Computed values

Q: What does r2SCAN+rVV10 give for Sn6AsTe3S2 [C2/m, No. 12]?
A: The formation energy from the elements is -0.27 eV atom⁻¹.

Q: What does DFT-r2SCAN give for Fe2Pd8Ge [C2/m, No. 12]?
A: The resistivity–mean free path product along the worst axis is 18.0 ×10⁻¹⁶ Ω m² and the charge-current spin polarization Pj is 52 %.